Simulation summary

As measured, VOSO4(H2O)5 (minasragrite, P21/c) has a refractive index of 1.536 (at 589 nm, biaxial crystal). r²SCAN+U+rVV10 shifted to the HSE06 gap gives VO(SO4)·5H2O (Pmn21) a long-wavelength index of refraction of 1.57, an optical permittivity ε_opt of 2.45, a refractive index at 589 nm of 1.58, a birefringence Δn at long wavelengths of 0.104, a birefringence at a wavelength of 589 nm of 0.112 and a νd of 61.
r²SCAN shifted to the HSE06 gap predicts that rhombohedral Rb2PoTe3O12 (R-3m) has a long-wavelength index of refraction of 1.95, an optical permittivity ε_opt of 3.82, a refractive index at 589 nm of 2.03, a birefringence Δn at long wavelengths of 0.037, a birefringence at a wavelength of 589 nm of 0.053 and a νd of 14.
r²SCAN+rVV10 shifted to the HSE06 gap predicts that trigonal PuScKBr6 (P-31c) has a long-wavelength index of refraction of 2.31, an optical permittivity ε_opt of 5.33, a refractive index at 589 nm of 1.43, a birefringence Δn at long wavelengths of 0.680, a birefringence at a wavelength of 589 nm of 0.736 and a photon energy hν at the 1 per micron onset of direct absorption of 1.00 eV.
r²SCAN+rVV10 shifted to the HSE06 gap predicts that monoclinic HfCe2Cs2Se6 (C2/m) has a long-wavelength index of refraction of 2.11, an optical permittivity ε_opt of 4.46, a refractive index at 589 nm of 2.19, a birefringence Δn at long wavelengths of 0.126, a birefringence at a wavelength of 589 nm of 0.154 and a νd of 19.
r²SCAN shifted to the HSE06 gap gives monoclinic Sn2ZrCu2S5 (C2/m) a long-wavelength index of refraction of 3.50, an optical permittivity ε_opt of 12.2, a refractive index at 589 nm of 4.65, a birefringence Δn at long wavelengths of 0.474, a birefringence at a wavelength of 589 nm of 1.265 and a photon energy hν at the 1 per micron onset of direct absorption of 1.58 eV.
r²SCAN+U shifted to the HSE06 gap gives orthorhombic CrAlF5 (Immm) a long-wavelength index of refraction of 1.42, an optical permittivity ε_opt of 2.02, a refractive index at 589 nm of 1.43, a birefringence Δn at long wavelengths of 0.011, a birefringence at a wavelength of 589 nm of 0.011 and a νd of 88.
r²SCAN shifted to the HSE06 gap gives orthorhombic LaRhO3 (lanthanum rhodium oxide) (Imma) a long-wavelength index of refraction of 2.70, an optical permittivity ε_opt of 7.31, a refractive index at 589 nm of 3.07, a birefringence Δn at long wavelengths of 0.098, a birefringence at a wavelength of 589 nm of 0.182 and a photon energy hν at the 1 per micron onset of direct absorption of 2.38 eV.
r²SCAN+rVV10 shifted to the HSE06 gap gives triclinic SmPSe4 (P-1) a long-wavelength index of refraction of 2.54, an optical permittivity ε_opt of 6.44, a refractive index at 589 nm of 2.76, a birefringence Δn at long wavelengths of 0.187, a birefringence at a wavelength of 589 nm of 0.229 and a photon energy hν at the 1 per micron onset of direct absorption of 2.47 eV.
r²SCAN+rVV10 shifted to the HSE06 gap predicts that monoclinic PbLiCsSe2 (C2/m) has a long-wavelength index of refraction of 2.32, an optical permittivity ε_opt of 5.37, a refractive index at 589 nm of 2.55, a birefringence Δn at long wavelengths of 0.096, a birefringence at a wavelength of 589 nm of 0.223 and a photon energy hν at the 1 per micron onset of direct absorption of 2.32 eV.
r²SCAN+rVV10 shifted to the HSE06 gap predicts that monoclinic Tl2KCsCl4 (P2/m) has a long-wavelength index of refraction of 1.80, an optical permittivity ε_opt of 3.24, a refractive index at 589 nm of 1.84, a birefringence Δn at long wavelengths of 0.006, a birefringence at a wavelength of 589 nm of 0.007 and a νd of 26.
r²SCAN shifted to the HSE06 gap gives orthorhombic PbN3Br (Pnma) a long-wavelength index of refraction of 2.29, an optical permittivity ε_opt of 5.24, a refractive index at 589 nm of 2.41, a birefringence Δn at long wavelengths of 0.477, a birefringence at a wavelength of 589 nm of 0.566 and a νd of 14.
r²SCAN+U shifted to the HSE06 gap gives triclinic BaFeSe2O8 (P-1) a long-wavelength index of refraction of 1.83, an optical permittivity ε_opt of 3.34, a refractive index at 589 nm of 1.86, a birefringence Δn at long wavelengths of 0.057, a birefringence at a wavelength of 589 nm of 0.064 and a νd of 37.
r²SCAN shifted to the HSE06 gap gives monoclinic PuCs3F7 (Cm) a long-wavelength index of refraction of 1.47, an optical permittivity ε_opt of 2.15, a refractive index at 589 nm of 1.48, a birefringence Δn at long wavelengths of 0.011, a birefringence at a wavelength of 589 nm of 0.012 and a νd of 75.
r²SCAN shifted to the HSE06 gap gives monoclinic ZnEuB5O10 (P2_1/c) a long-wavelength index of refraction of 1.76, an optical permittivity ε_opt of 3.10, a refractive index at 589 nm of 1.80, a birefringence Δn at long wavelengths of 0.027, a birefringence at a wavelength of 589 nm of 0.029 and a νd of 17.
r²SCAN+U shifted to the HSE06 gap gives tetragonal FeNiTeO6 (P4_2nm) a long-wavelength index of refraction of 2.94, an optical permittivity ε_opt of 8.62, a birefringence Δn at long wavelengths of 0.394, a birefringence at a wavelength of 589 nm of 0.521 and a photon energy hν at the 1 per micron onset of direct absorption of 1.50 eV.
r²SCAN shifted to the HSE06 gap gives RbLiHg2F8 (P-1) a long-wavelength index of refraction of 1.77, an optical permittivity ε_opt of 3.12, a refractive index at 589 nm of 2.11, a birefringence Δn at long wavelengths of 0.498, a birefringence at a wavelength of 589 nm of 1.158 and a photon energy hν at the 1 per micron onset of direct absorption of 2.36 eV.
r²SCAN shifted to the HSE06 gap gives monoclinic PuCrNaO6 (P2_1/c) a long-wavelength index of refraction of 1.99, an optical permittivity ε_opt of 3.97, a refractive index at 589 nm of 2.07, a birefringence Δn at long wavelengths of 0.280, a birefringence at a wavelength of 589 nm of 0.295 and a νd of 12.
r²SCAN+U shifted to the HSE06 gap gives orthorhombic CaNiCrO9P2 (Pnma) a long-wavelength index of refraction of 1.82, an optical permittivity ε_opt of 3.30, a refractive index at 589 nm of 1.87, a birefringence Δn at long wavelengths of 0.127, a birefringence at a wavelength of 589 nm of 0.184 and a photon energy hν at the 1 per micron onset of direct absorption of 3.06 eV.
r²SCAN+U shifted to the HSE06 gap gives Zn2FeTa2O8 (C2/c) a long-wavelength index of refraction of 2.11, an optical permittivity ε_opt of 4.45, a refractive index at 589 nm of 2.17, a birefringence Δn at long wavelengths of 0.038, a birefringence at a wavelength of 589 nm of 0.036 and a νd of 26.
r²SCAN+U shifted to the HSE06 gap predicts that tetragonal Mn3Cs4F10 (I4/mmm) has a long-wavelength index of refraction of 1.56, an optical permittivity ε_opt of 2.45, a refractive index at 589 nm of 1.58, a birefringence Δn at long wavelengths of 0.000, a birefringence at a wavelength of 589 nm of 0.000 and a νd of 73.
r²SCAN+rVV10 shifted to the HSE06 gap predicts that triclinic C8H4O8Pb2 (P-1) has a long-wavelength index of refraction of 1.88, an optical permittivity ε_opt of 3.52, a refractive index at 589 nm of 1.91, a birefringence Δn at long wavelengths of 0.089, a birefringence at a wavelength of 589 nm of 0.095 and a νd of 34.
r²SCAN+rVV10 shifted to the HSE06 gap gives monoclinic AlBr3 (aluminium tribromide) (P2_1/c) a long-wavelength index of refraction of 1.79, an optical permittivity ε_opt of 3.19, a refractive index at 589 nm of 1.82, a birefringence Δn at long wavelengths of 0.042, a birefringence at a wavelength of 589 nm of 0.045 and a νd of 35.
r²SCAN+rVV10 shifted to the HSE06 gap gives monoclinic GdCa3Sb3 (Cc) a long-wavelength index of refraction of 3.48, an optical permittivity ε_opt of 12.1, a refractive index at 589 nm of 4.08, a birefringence Δn at long wavelengths of 0.078, a birefringence at a wavelength of 589 nm of 0.340 and a photon energy hν at the 1 per micron onset of direct absorption of 1.25 eV.
r²SCAN+U+rVV10 shifted to the HSE06 gap predicts that hexagonal VCsBr3 (P6_3/mmc) has a long-wavelength index of refraction of 1.84, an optical permittivity ε_opt of 3.38, a refractive index at 589 nm of 1.87, a birefringence Δn at long wavelengths of 0.040, a birefringence at a wavelength of 589 nm of 0.046 and a νd of 35.